DFT results

Crystal & Symmetry & Theory & Remark & Result \\
\hline
Sr₆(BP₄O₁₆)(PO₄) & I4̄c2, #120 & r²SCAN & signs depend on the cell's orientation & piezoelectric strain tensor component d15 14.6 pC/N; piezoelectric strain tensor component d31 -0.9 pC/N \\
VRe₂O₉ & Cmc2₁, #36 & r2SCAN+U+rVV10 and HSE06 & signs depend on the cell's orientation & piezoelectric strain tensor component d15 -5.1 pC/N; piezoelectric strain tensor component d24 2.1 pC/N; piezoelectric strain tensor component d31 0.5 pC/N; piezoelectric strain tensor component d32 5.0 pC/N; piezoelectric strain tensor component d33 -4.1 pC/N \\
SrCaV₂O₆ & Pmc2₁, #26 & PBEsol+U & signs depend on the cell's orientation & piezoelectric strain tensor component d15 -1.0 pC/N; piezoelectric strain tensor component d24 -5.0 pC/N; piezoelectric strain tensor component d31 -0.6 pC/N; piezoelectric strain tensor component d32 -0.7 pC/N; piezoelectric strain tensor component d33 4.7 pC/N \\
Ru₂SeS₃ & P2₁, #4 & r²SCAN & signs depend on the cell's orientation & piezoelectric strain tensor component d34 0.3 pC/N; piezoelectric strain tensor component d36 0.2 pC/N \\
CaMgIn₄S₈ & R3m, #160 & r²SCAN & signs depend on the cell's orientation & piezoelectric strain tensor component d15 -2.5 pC/N; piezoelectric strain tensor component d22 6.5 pC/N; piezoelectric strain tensor component d31 -4.3 pC/N; piezoelectric strain tensor component d33 9.3 pC/N \\
Ca2MoO5 & C2 & r²SCAN & signs depend on the cell's orientation & piezoelectric strain tensor component d14 -3.5 pC/N; piezoelectric strain tensor component d16 -1.2 pC/N; piezoelectric strain tensor component d21 -3.1 pC/N; piezoelectric strain tensor component d22 11.1 pC/N; piezoelectric strain tensor component d23 -4.3 pC/N; piezoelectric strain tensor component d25 -2.3 pC/N \\
PdCrSnO₆ & P4₂nm, #102 & r2SCAN and PBEsol+U & signs depend on the cell's orientation & piezoelectric strain tensor component d15 -6.2 pC/N; piezoelectric strain tensor component d31 -0.4 pC/N; piezoelectric strain tensor component d33 0.5 pC/N \\
K6CdO4 & P63mc & r²SCAN & signs depend on the cell's orientation & piezoelectric strain tensor component d15 5.4 pC/N; piezoelectric strain tensor component d31 2.6 pC/N; piezoelectric strain tensor component d33 -5.8 pC/N \\
Sr2V3O9 & Cc & r2SCAN+U and HSE06 & signs depend on the cell's orientation & piezoelectric strain tensor component d11 0.0 pC/N; piezoelectric strain tensor component d12 0.7 pC/N; piezoelectric strain tensor component d13 -3.2 pC/N; piezoelectric strain tensor component d15 -4.4 pC/N; piezoelectric strain tensor component d24 -0.2 pC/N; piezoelectric strain tensor component d26 0.6 pC/N \\
La₃GaO₆ & Cmc2₁, #36 & r²SCAN & signs depend on the cell's orientation & piezoelectric strain tensor component d15 4.9 pC/N; piezoelectric strain tensor component d24 2.0 pC/N; piezoelectric strain tensor component d31 -0.7 pC/N; piezoelectric strain tensor component d32 -2.1 pC/N; piezoelectric strain tensor component d33 0.9 pC/N \\
monoclinic Cu2SiS3 & Cc & r²SCAN & signs depend on the cell's orientation & piezoelectric strain tensor component d31 -0.4 pC/N; piezoelectric strain tensor component d32 -0.3 pC/N; piezoelectric strain tensor component d33 -1.0 pC/N; piezoelectric strain tensor component d35 -0.3 pC/N \\